{"formula": "monoclinic BiSr₂AsO₂Te₃", "sg": "Cm", "xc": "r2SCAN", "conventional cell volume [Å³]": 491.4, "number of atoms in the cell": 18}
{"formula": "tetragonal AlInRh₂Fe₂Ti₂", "sg": "P4̄m2", "xc": "PBEsol", "cell volume V [Å³]": 108.6, "number of formula units Z": 1}
{"formula": "CdO", "sg": "Fm-3m", "xc": "r2SCAN", "conventional cell volume (8 atoms) [Å³]": 104.2}
{"formula": "2H-SiGe", "xc": "r2SCAN", "conventional cell volume [Å³]": 85.17, "number of atoms in the cell": 4, "volume per atom [Å³]": 21.29}
{"formula": "V2Ru5Ir", "sg": "Amm2", "xc": "r2SCAN+D3(BJ)-ATM", "unit cell volume (Z = 2) [Å³]": 214.6, "volume per atom [Å³]": 13.41}
{"formula": "monoclinic Pb₂GeSiO₈", "sg": "C2/m", "xc": "PBEsol", "unit cell volume (24 atoms) [Å³]": 269.7}
{"formula": "rhombohedral SbScO₃", "sg": "R3m", "xc": "CHGNet 0.3.0 (machine-learned potential)", "cell volume V (hexagonal axes, Z = 3) [Å³]": 233.3}
{"formula": "monoclinic W₁₀O₂₉", "sg": "P2/m", "xc": "rev-vdW-DF2", "conventional cell volume (78 atoms) [Å³]": 1091}
{"formula": "monoclinic NiZrHfP", "sg": "P2₁/m", "xc": "r2SCAN", "unit cell volume (Z = 2) [Å³]": 131.2}
{"formula": "tetragonal AlGaMgTe₄", "sg": "I4̄", "xc": "r2SCAN", "cell volume V [Å³]": 458.6, "number of formula units Z": 2}
{"formula": "Ruddlesden–Popper Nb₂SrLi₂O₇", "sg": "I4/mmm", "xc": "PBE", "unit-cell volume (24 atoms) [Å³]": 290.0}
{"formula": "rhombohedral Ir₃CoSb₄Se₄", "sg": "R3", "xc": "MS-PBEl", "unit cell volume (hexagonal axes, 36 atoms) [Å³]": 697.0}
{"formula": "trigonal PtWTa₂Se₈", "sg": "P3m1", "xc": "rVV10", "cell volume (12 atoms) [Å³]": 269.7}
{"formula": "CuAu-ordered GaInP₂", "xc": "PBE", "unit-cell volume [Å³]": 94.19, "number of formula units Z": 1, "volume per atom [Å³]": 23.55}
{"formula": "ZnS", "sg": "P3m1", "xc": "PBEsol", "unit cell volume [Å³]": 384.7, "number of atoms in the cell": 20}
{"formula": "Fe3Co2Pd2", "sg": "R3m", "xc": "SevenNet-0 (machine-learned potential)", "cell volume (hexagonal axes) [Å³]": 277.8, "number of formula units Z": 3}